Calculations on orthorhombic NaCa2N in Cmcm with r2SCAN meta-GGA yield a crystallographic density Dx of 1.80 g/cm3, an energy relative to competing phases of 55 meV atom⁻¹, an atomization energy per atom of 3.13 eV atom⁻¹ and a density of states at the Fermi energy of 0.34 per eV per atom. With GGA-PBEsol, we obtain for cubic NdCd in Pm-3m a crystallographic density Dx of 7.87 g/cm3 and a density of states at the Fermi energy of 1.46 per eV per atom. Calculations on cubic CoAsS in P213 with GGA-PBE yield a crystallographic density Dx of 6.34 g/cm3, an energy relative to competing phases of -79 meV atom⁻¹ and an atomization energy per atom of 4.14 eV atom⁻¹. Measurements on it find a density of 6330 kg/m³ (cobaltite). With r2SCAN meta-GGA, we obtain for trigonal Bi2UO6 in P-3m1 a crystallographic density Dx of 9.99 g/cm3, an energy relative to competing phases of 22 meV atom⁻¹ and an atomization energy per atom of 5.21 eV atom⁻¹. Calculations on orthorhombic Cs3NaSe2 in Cmcm with r2SCAN meta-GGA yield a crystallographic density Dx of 3.53 g/cm3, an energy relative to competing phases of 102 meV atom⁻¹ and an atomization energy per atom of 2.57 eV atom⁻¹. With r2SCAN+rVV10, we obtain for cubic HCl in P213 a crystallographic density Dx of 1.64 g/cm3, an energy relative to competing phases of 13 meV atom⁻¹ and an atomization energy per atom of 2.44 eV atom⁻¹. Measurements on HCl (β, Fm-3m) find a density of 1.47 g/cm³ (107 K). With r2SCAN meta-GGA, we obtain for orthorhombic KHgCd in Pmna a crystallographic density Dx of 6.21 g/cm3, an energy relative to competing phases of 22 meV atom⁻¹, an atomization energy per atom of 0.99 eV atom⁻¹ and a density of states at the Fermi energy of 0.57 per eV per atom. Calculations on orthorhombic CsAuSe in Cmcm with r2SCAN meta-GGA yield a crystallographic density Dx of 6.14 g/cm3, an energy relative to competing phases of -29 meV atom⁻¹ and an atomization energy per atom of 3.10 eV atom⁻¹. Calculations on cubic Zr3Pt3Sb4 in I-43d with r2SCAN meta-GGA yield a crystallographic density Dx of 10.60 g/cm3, an energy relative to competing phases of 64 meV atom⁻¹ and an atomization energy per atom of 5.34 eV atom⁻¹. With r2SCAN+D4, we obtain for hexagonal GeS in P63mc a crystallographic density Dx of 4.07 g/cm3 and an energy relative to competing phases of 38 meV atom⁻¹. Measurements on GeS (amorphous) find a density of 3.31 g/cm³. Calculations on tetragonal Zr3Pt4Sb4 in I-42m with r2SCAN+rVV10 yield a crystallographic density Dx of 10.13 g/cm3 and an atomization energy per atom of 5.86 eV atom⁻¹. Calculations on tetragonal SrAuGa2Si in I4mm with GGA-PBE yield a crystallographic density Dx of 7.09 g/cm3, an energy relative to competing phases of -12 meV atom⁻¹, an atomization energy per atom of 3.39 eV atom⁻¹ and a density of states at the Fermi energy of 0.35 per eV per atom. Calculations on K2MoO4 in C2/m with r2SCAN meta-GGA yield a crystallographic density Dx of 3.13 g/cm3, an energy relative to competing phases of -135 meV atom⁻¹ and an atomization energy per atom of 4.95 eV atom⁻¹. Experiment gives it a density of 3.105 g/cm³ (monoclinic, X-ray powder diffraction). Calculations on hexagonal Zr6RePd2 in P-62m with GGA-PBEsol yield a crystallographic density Dx of 8.90 g/cm3 and a density of states at the Fermi energy of 1.11 per eV per atom. With r2SCAN meta-GGA, we obtain for trigonal CoNiAs2 in P-3m1 a crystallographic density Dx of 8.07 g/cm3, an energy relative to competing phases of 44 meV atom⁻¹, an atomization energy per atom of 4.00 eV atom⁻¹ and a density of states at the Fermi energy of 0.63 per eV per atom. Calculations on orthorhombic WOCl3 in Immm with r2SCAN meta-GGA yield a crystallographic density Dx of 4.26 g/cm3, an energy relative to competing phases of -7 meV atom⁻¹ and an atomization energy per atom of 4.37 eV atom⁻¹.